DFT results

Within r²SCAN, CuAl with Ni on 4 of 10 Cu sites is found to have a volume change relative to the constituent elements of -2.22 %, a formation energy of -0.4074 eV/atom and a formation energy relative to competing phases of 0.0301 eV/atom.
Within r²SCAN, PtAl (Al → In substitution at 5 of 12 Al sites) is found to have a volume change relative to the constituent elements of -9.85 %, a formation energy of -0.8484 eV/atom and a formation energy relative to competing phases of 0.0459 eV/atom.
AgIn (Ag → Au substitution at 1 of 10 Ag sites) was studied in r²SCAN (remark: it fails the test of stability), where its volume change relative to the constituent elements equals -4.50 %, its formation energy equals -0.0105 eV/atom and its formation energy relative to competing phases equals 0.079 eV/atom.
doubly substituted FeAl6 (Fe → Zn at 1 of 4 Fe sites, Al → Sb at 2 of 24 Al sites) was studied in r²SCAN (remark: it fails the test of stability), where its volume change relative to the constituent elements equals -3.14 %, its formation energy equals 0.0184 eV/atom and its formation energy relative to competing phases equals 0.1538 eV/atom.
the Fe3Ga intermetallic was studied in r²SCAN, where its volume change relative to the constituent elements equals -11.4 %, its formation energy equals -48.8 kJ/mol, its formation energy relative to competing phases equals -28.8 kJ/mol, its Young's modulus equals 162 GPa, its bulk modulus (K) equals 173 GPa and its isotropic shear modulus G equals 60 GPa.
doubly substituted Au9In4 (Au → Ag at 14 of 36 Au sites, In → Ga at 3 of 16 In sites) was studied in r²SCAN (remark: it fails the test of stability), where its volume change relative to the constituent elements equals -5.57 %, its formation energy equals -0.157 eV/atom and its formation energy relative to competing phases equals 0.0027 eV/atom.
doubly substituted Ag9In4 (Ag → Au at 11 of 36 Ag sites, In → Sn at 3 of 16 In sites) was studied in r²SCAN, where its volume change relative to the constituent elements equals -5.53 %, its formation energy equals -0.105 eV/atom and its formation energy relative to competing phases equals 0.037 eV/atom.
CoSb3 (Co → Pd substitution at 2 of 8 Co sites) was studied in r²SCAN, where its volume change relative to the constituent elements equals -9.51 %, its formation energy equals -0.163 eV/atom and its formation energy relative to competing phases equals 0.016 eV/atom.
Cu9Al4 (Cu → Pd substitution at 11 of 36 Cu sites) was studied in r²SCAN (remark: it fails the test of stability), where its volume change relative to the constituent elements equals -3.74 %, its formation energy equals -0.416 eV/atom and its formation energy relative to competing phases equals 0.057 eV/atom.
doubly substituted Ni3Sn (Ni → Zn at 4 of 18 Ni sites, Sn → Bi at 1 of 6 Sn sites) was studied in r²SCAN (remark: it fails the test of stability), where its volume change relative to the constituent elements equals -15.0 %, its formation energy equals -0.1008 eV/atom and its formation energy relative to competing phases equals 0.12 eV/atom.
Within r²SCAN, the Pt2Ga intermetallic is found to have a volume change relative to the constituent elements of -10.1 %, a formation energy of -165.9 kJ/mol and a formation energy relative to competing phases of -6.3 kJ/mol.
Pt3In7 with Fe on 2 of 6 Pt sites was studied in r²SCAN, where its volume change relative to the constituent elements equals -5.81 %, its formation energy equals -0.3134 eV/atom and its formation energy relative to competing phases equals 0.0514 eV/atom.
Within r²SCAN, CoSb3 (Co → Fe substitution at 4 of 8 Co sites) is found to have a volume change relative to the constituent elements of -10.62 %, a formation energy of -0.0461 eV/atom and a formation energy relative to competing phases of 0.0287 eV/atom.
doubly substituted Cu5Sn4 (Cu → Pt at 5 of 15 Cu sites, Sn → Pb at 5 of 12 Sn sites) was studied in r²SCAN (remark: it fails the test of stability), where its volume change relative to the constituent elements equals -6.26 %, its formation energy equals -0.183 eV/atom and its formation energy relative to competing phases equals 0.084 eV/atom.
Cu5Zn8 (Zn → Ga substitution at 2 of 16 Zn sites) was studied in r²SCAN, where its volume change relative to the constituent elements equals -5.25 %, its formation energy equals -0.108 eV/atom and its formation energy relative to competing phases equals 0.011 eV/atom.
Within r²SCAN, doubly substituted Pt2Ga3 (Pt → Zn at 2 of 8 Pt sites, Ga → Al at 6 of 12 Ga sites) (remark: it fails the test of stability) is found to have a volume change relative to the constituent elements of -1.30 %, a formation energy of -0.636 eV/atom and a formation energy relative to competing phases of 0.094 eV/atom.
Within r²SCAN, Au4Al with Pt on 4 of 16 Au sites and In on 1 of 4 Al sites (remark: it fails the test of stability) is found to have a volume change relative to the constituent elements of -2.65 %, a formation energy of -0.310 eV/atom and a formation energy relative to competing phases of 0.083 eV/atom.
Cu5Sn4 (Sn → Al substitution at 6 of 12 Sn sites) was studied in r²SCAN, where its volume change relative to the constituent elements equals -2.27 %, its formation energy equals -0.104 eV/atom and its formation energy relative to competing phases equals 0.068 eV/atom.
PtAl (Al → Ga substitution at 5 of 12 Al sites) was studied in r²SCAN, where its volume change relative to the constituent elements equals -10.0 %, its formation energy equals -0.929 eV/atom and its formation energy relative to competing phases equals 0.000065 eV/atom.
Within r²SCAN, CuSn (Cu → Zn substitution at 3 of 10 Cu sites) is found to have a volume change relative to the constituent elements of -2.14 %, a formation energy of -0.0292 eV/atom and a formation energy relative to competing phases of 0.028 eV/atom.
Within r²SCAN, the AuPb2 intermetallic is found to have a volume change relative to the constituent elements of -1.48 %, a formation energy of -23.61 kJ/mol and a formation energy relative to competing phases of -5.52 kJ/mol.
Within r²SCAN, CuSn (Sn → Al substitution at 2 of 10 Sn sites) (remark: it fails the test of stability) is found to have a volume change relative to the constituent elements of -2.86 %, a formation energy of -0.0444 eV/atom and a formation energy relative to competing phases of 0.0588 eV/atom.
Within r²SCAN, Pd2Al is found to have a volume change relative to the constituent elements of -5.98 %, a formation energy of -242.7 kJ/mol and a formation energy relative to competing phases of -15.6 kJ/mol.
Within r²SCAN, doubly substituted Ni3Sn (Ni → Zn at 9 of 18 Ni sites, Sn → Bi at 3 of 6 Sn sites) (remark: it fails the test of stability) is found to have a volume change relative to the constituent elements of -9.30 %, a formation energy of -0.0241 eV/atom and a formation energy relative to competing phases of 0.1870 eV/atom.
Ni3Sn with Au on 5 of 18 Ni sites and In on 2 of 6 Sn sites was studied in r²SCAN (remark: it fails the test of stability), where its volume change relative to the constituent elements equals -12.4 %, its formation energy equals -0.0858 eV/atom and its formation energy relative to competing phases equals 0.073 eV/atom.
Within r²SCAN, doubly substituted NiSn (Ni → Cu at 4 of 10 Ni sites, Sn → Pb at 5 of 10 Sn sites) (remark: it fails the test of stability) is found to have a volume change relative to the constituent elements of -8.25 %, a formation energy of -0.0345 eV/atom and a formation energy relative to competing phases of 0.1137 eV/atom.
Cu6Sn5 (Cu → Au substitution at 4 of 12 Cu sites) was studied in r²SCAN, where its volume change relative to the constituent elements equals -3.54 %, its formation energy equals -0.0842 eV/atom and its formation energy relative to competing phases equals 0.019 eV/atom.
Within r²SCAN, AgIn (In → Zn substitution at 1 of 10 In sites) (remark: it fails the test of stability) is found to have a volume change relative to the constituent elements of -3.51 %, a formation energy of -0.01005 eV/atom and a formation energy relative to competing phases of 0.038 eV/atom.
AgIn (Ag → Zn substitution at 1 of 10 Ag sites) was studied in r²SCAN (remark: it fails the test of stability), where its volume change relative to the constituent elements equals -2.75 %, its formation energy equals 0.0202 eV/atom and its formation energy relative to competing phases equals 0.067 eV/atom.
doubly substituted Cu10Sn3 (Cu → Co at 4 of 20 Cu sites, Sn → Bi at 1 of 6 Sn sites) was studied in r²SCAN (remark: it fails the test of stability), where its volume change relative to the constituent elements equals -9.53 %, its formation energy equals 0.0939 eV/atom and its formation energy relative to competing phases equals 0.1138 eV/atom.
Ag3In was studied in r²SCAN, where its volume change relative to the constituent elements equals -6.12 %, its formation energy equals -15.88 kJ/mol and its formation energy relative to competing phases equals 1.72 kJ/mol.
doubly substituted Cu3Al (Cu → Ni at 9 of 18 Cu sites, Al → Zn at 1 of 6 Al sites) was studied in r²SCAN, where its volume change relative to the constituent elements equals -5.94 %, its formation energy equals -0.293 eV/atom and its formation energy relative to competing phases equals 0.036 eV/atom.